{"formula": "Am₂CeO₆", "sg": "P3̄m1", "xc": "r2SCAN meta-GGA", "R at λ = 450 nm [%]": 19, "R at λ = 550 nm [%]": 15, "R at λ = 633 nm [%]": 9, "R at λ = 650 nm [%]": 10}
{"formula": "ordered CsBr₀.₈Cl₀.₂", "sg": "I4/mmm", "xc": "HSE06 hybrid DFT", "calculated band gap [eV]": 5.59}
{"formula": "ordered BaAgAs₀.₅P₀.₅", "sg": "P6̄m2", "case": "p-type carriers", "xc": "r2SCAN+SOC", "remark": "The undoped crystal's own electrons and holes change the coefficient by 10 μV/K or more up to 10¹⁸ per cm³ at 600 K and up to 10¹⁹ at 900 K, and the second set's often at heavier doping and lower temperature too. Those values hang on the gap, and on giving electrons and holes the same relaxation time. r2SCAN usually makes a gap too narrow. HSE06 gives these bands a gap of 0.74 eV", "largest ratio of power factor to scattering time at 300 K [×10¹⁰ W/(m K² s)]": 5.2, "largest ratio of power factor to scattering time at 600 K [×10¹⁰ W/(m K² s)]": 15, "largest ratio of power factor to scattering time at 900 K [×10¹⁰ W/(m K² s)]": 24}
{"formula": "AcFrO₂", "sg": "P6₃/mmc", "xc": "r2SCAN meta-GGA", "Ac 6d electron count per atom (filled states)": 1.2, "DOS-weighted average of E − E_VBM over occupied Ac 6d states [eV]": -1.34, "Ac 5f electron count per atom (filled states)": 0.5, "DOS-weighted average of E − E_VBM over occupied Ac 5f states [eV]": -1.07, "O 2p electron count per atom (filled states)": 4.9, "DOS-weighted average of E − E_VBM over occupied O 2p states [eV]": -0.88}
{"formula": "GaPd₃Pt", "sg": "Pnma", "xc": "r2SCAN meta-GGA", "Ga 4p electron count per atom (filled states)": 2.0, "centroid of the occupied Ga 4p PDOS (EF = 0) [eV]": -4.05}
{"formula": "KZnF₃(110)/SnO₂(100) interface", "xc": "r2SCAN+rVV10 with HSE06 band edges", "VBO (film relative to the substrate) [eV]": -0.718, "CBO (film relative to the substrate) [eV]": 2.81}
{"formula": "FeGe₂LiO₆", "sg": "C2/c", "case": "at 300 K", "xc": "r2SCAN+U", "cubic force at classical thermal amplitudes (% of harmonic)": 16, "percentage of the inverse lifetime of heat-carrying phonons due to four-phonon collisions": 10, "percent of lattice heat conduction due to interband phonon tunneling": 8}
{"formula": "CaO₆SbSr₂", "sg": "P2₁/c", "xc": "r2SCAN meta-GGA", "net magnetization [T]": 0.081, "spin polarization of the density of states at the Fermi level [%]": -100}
{"formula": "Ge₃NiY", "sg": "Cmmm", "xc": "r2SCAN meta-GGA", "average volume of yttrium atoms by Bader partitioning [Å³]": 15.5, "average volume of nickel atoms by Bader partitioning [Å³]": 14.3, "average volume of germanium atoms by Bader partitioning [Å³]": 19.8}
{"formula": "Sr₂TiO₄(001)/SrAgP(101̄0) interface", "xc": "r2SCAN+rVV10 with HSE06 band edges", "VBO (film relative to the substrate) [eV]": -2.40, "CBO (film relative to the substrate) [eV]": 0.19}
{"formula": "Ag₂GeHgS₄", "sg": "Pc", "case": "electron carriers", "xc": "r2SCAN+SOC", "remark": "The undoped crystal's own electrons and holes change the coefficient by 10 μV/K or more up to 10¹⁸ per cm³ at 900 K, and the second set's often at heavier doping and lower temperature too. Those values hang on the gap, and on giving electrons and holes the same relaxation time. r2SCAN usually makes a gap too narrow. HSE06 gives these bands a gap of 1.54 eV", "Seebeck coefficient α for a doping density of 1e+18/cm³ at 300 K [μV/K]": -242, "Seebeck coefficient α for a doping density of 1e+19/cm³ at 300 K [μV/K]": -88, "Seebeck coefficient α for a doping density of 1e+20/cm³ at 300 K [μV/K]": -26}
{"formula": "ordered Ta₀.₂₅Nb₀.₇₅C", "sg": "Pm3̄m", "xc": "MACE-MPA-0 (machine-learned potential)", "atomic volume [A^3/atom]": 11.4}
{"formula": "La2ScTaO7", "sg": "Imma", "xc": "r2SCAN meta-GGA", "Ta–O nearest-neighbor distance [Å]": 1.98, "Sc–O nearest-neighbor distance [Å]": 2.12, "La–O nearest-neighbor distance [Å]": 2.28}
{"formula": "LiMgMoN₄Y", "sg": "Pc", "xc": "r2SCAN, of the electrons alone, at long wavelengths", "optical birefringence": 0.124, "refractive index n": 2.344}
{"formula": "C₁₄H₁₈BrNO₃", "sg": "P1̄", "xc": "r2SCAN+rVV10", "electron effective mass mn* (density of states) [mₑ]": 9.4, "effective density of states in the conduction band at 300 K [cm⁻³]": 7.3e+20, "splitting between the lowest and second-lowest conduction bands [eV]": 0.00, "mh* [mₑ]": 19, "hole density-of-states effective mass [mₑ]": 9.2, "effective valence band density of states (300 K) [cm⁻³]": 7e+20}
{"formula": "CaLi₂O₄Ti", "sg": "I4̄2m", "xc": "r2SCAN+SOC", "valence-band spin splitting [meV]": 0.00, "spin splitting ΔCB [meV]": 8}
{"formula": "MgN₂Zn₂", "sg": "P3̄m1", "case": "neutral nitrogen-site vacancy, N-rich", "xc": "r2SCAN meta-GGA", "formation energy before relaxation [eV]": 1.81}
{"formula": "Li₂S₄ThTl₂", "sg": "C2/m", "xc": "r2SCAN shifted to the HSE06 gap", "refractive index at 589 nm in a direction 28° from the a axis": 2.64, "refractive index n along [010] at λ = 589 nm": 2.71, "index of refraction at 589 nm for light polarized 49° from the c-axis": 2.79}
{"formula": "Gd2ZrO5", "sg": "Cmcm", "case": "(100) surface, ending in Gd2ZrO5 over Gd2ZrO5, from the bulk band edges", "xc": "r2SCAN meta-GGA", "surface ionization energy [eV]": 5.56}
{"formula": "AgAsInO₅", "sg": "P2₁/c", "xc": "r2SCAN+rVV10", "calculated density [g/cm3]": 5.29, "energy relative to the most stable decomposition products [meV per atom]": 123, "E_coh [eV/atom]": 4.07}
{"formula": "Ag₂AuCl₈Mn", "sg": "P1̄", "xc": "r2SCAN+U", "effective mass of electrons [mₑ]": 0.71}
{"formula": "ordered SnPbSTe₀.₅Se₀.₅", "sg": "Pm", "case": "+2.4% uniaxial strain along [100]", "xc": "r2SCAN+rVV10", "softest optical mode frequency at q = 0 (negative if unstable) [cm-1]": 26.59}
{"formula": "BiSiTe₃", "sg": "P3̄1m", "case": "arsenic substitutional on tellurium, in the growth that favours it most", "xc": "r2SCAN+rVV10 with HSE06 band edges", "defect formation energy at the valence band maximum (q = 0) [eV]": 0.88, "defect formation energy at the valence band maximum (q = -1) [eV]": 0.90}
{"formula": "cubic CuI(110)/InAs(110) interface", "xc": "r2SCAN+rVV10 with dielectric-dependent hybrid r2SCAN band edges", "remark": "not checked against measurements", "VBO (film relative to the substrate) [eV]": -0.37, "CBO (film relative to the substrate) [eV]": 2.28}